Formula  Symmetry  Method  Remark  Result
La4Cu3MoO12  P21/m, no. 11  r2SCAN+U  -  unit-cell volume (Z = 2) 597.6 Å³
Ba2Sr4Sb3F2  I4/mmm, no. 139  r2SCAN+rVV10  -  unit-cell volume 697.8 Å³; number of formula units Z 2; volume per atom 31.72 Å³
PbZnS2  I4/mcm, no. 140  PBE  -  unit-cell volume 343.8 Å³; number of atoms in the cell 16
Hg6SeSTe4  C2, no. 5  r2SCAN  -  unit-cell volume 746.9 Å³; number of formula units Z 2
Cd5S3SeTe  R3m, no. 160  r2SCAN  -  unit-cell volume (hexagonal axes) 670.5 Å³; number of formula units Z 3
VWC2  P4/mmm, no. 123  r2SCAN  -  unit-cell volume 39.07 Å³; number of atoms in the cell 4
LuAlBr6  C2, no. 5  optB88-vdW  -  unit-cell volume (Z = 2) 484.5 Å³; volume per atom 30.28 Å³
Li2BeSiO4  I-4  r2SCAN  -  unit-cell volume 140.3 Å³; number of formula units Z 2; volume per atom 8.770 Å³
Ba2AuIn12  P4/nbm, no. 125  r2SCAN  -  unit-cell volume (30 atoms) 851.4 Å³; volume per atom 28.38 Å³
Ir2AlGa  Fm-3m, no. 225  HSE06  -  unit-cell volume 216.4 Å³; number of formula units Z 4
SnGeO3  C2/c  MACE-MPA-0 (machine-learned potential)  -  unit-cell volume 621.2 Å³; number of formula units Z 8
Sc2SbAs  P4/nmm, no. 129  r2SCAN  -  unit-cell volume 184.2 Å³; number of formula units Z 2; volume per atom 23.03 Å³
Be2PH  Cmcm, no. 63  HSEsol  -  unit-cell volume 190.9 Å³; number of atoms in the cell 16
β-O  R-3m  HSE06+D3  doubtful: two programs disagree under rVV10  unit-cell volume (hexagonal axes, 6 atoms) 114.3 Å³
LiAgV2Cl6  R3, no. 146  r2SCAN+U  -  unit-cell volume (hexagonal axes, 30 atoms) 634.2 Å³
CaMg3Sb2N6  P1, no. 1  PBEsol  -  unit-cell volume (12 atoms) 171.7 Å³; volume per atom 14.31 Å³
Zn2VO(PO4)2  I4cm, no. 108  r2SCAN+U  -  unit-cell volume (Z = 4) 720.2 Å³; volume per atom 12.86 Å³
Ba2Ca2Zn2AsPBi2  Cm  PET-OMat-S+D3(BJ) (machine-learned potential)  -  unit-cell volume (20 atoms) 574.6 Å³
Pt2Ni2Ru3Rh  I4mm, no. 107  HISS  -  unit-cell volume (16 atoms) 207.8 Å³
Sr2CuGaO3S  P4/nmm, no. 129  r2SCAN  -  unit-cell volume (Z = 2) 234.4 Å³
calcium stannate  C2/m, no. 12  PBEsol  -  unit-cell volume 274.3 Å³; number of atoms in the cell 20
TlGaSSe  P63mc, no. 186  BEEF-vdW  -  unit-cell volume 231.2 Å³; number of formula units Z 2
TaW6  R-3m, no. 166  r2SCAN  -  unit-cell volume (hexagonal axes, 21 atoms) 339.1 Å³; volume per atom 16.15 Å³
AlGa2As3  Cm, no. 8  GFN1-xTB (tight binding)  -  unit-cell volume 278.4 Å³; number of formula units Z 2
ordered Sc0.75Al0.25N  Pm-3m, no. 221  PET-OMAD-S (machine-learned potential)  -  unit-cell volume (8 atoms) 84.43 Å³; volume per atom 10.55 Å³
Na4Mg3H10  I4/mmm, no. 139  r2SCAN  -  unit-cell volume (Z = 2) 396.1 Å³
FeCoGe2  P-31m, no. 162  r2SCAN  -  unit-cell volume (Z = 18) 1014 Å³
TaSn2GeO8  I-42m  MACE-MPA-0 (machine-learned potential)  -  unit-cell volume 272.4 Å³; number of formula units Z 2
Bi5SnS5  C2/m, no. 12  PBEsol  -  unit-cell volume (Z = 2) 598.6 Å³
Ni5Al6O14  P2/m, no. 10  r2SCAN  -  unit-cell volume 463.0 Å³; number of atoms in the cell 50
ordered Mg2Sn0.5Si0.5O4  F-43m, no. 216  rigid-ion Morse (force field)  -  unit-cell volume 603.1 Å³; number of atoms in the cell 56
Co3CuO  Pm-3m, no. 221  PBEsol  -  unit-cell volume 51.06 Å³; number of formula units Z 1